crystal	symmetry	method	remark	energy barrier for CH₄ dissociation from the molecularly adsorbed state (r²SCAN) [eV]	activation barrier E_a for dissociative adsorption of CH₄(g) calculated with the r2SCAN functional [eV]	E_FS(CH₄ dissociation, adjacent fragments, r²SCAN) [eV]	CH₄ dissociation TS energy (r2SCAN) [eV]
RhTi₅(001) surface	P4/mmm	r²SCAN	on the first side of (001), next to Ti	0.66	0.54	-0.85	0.54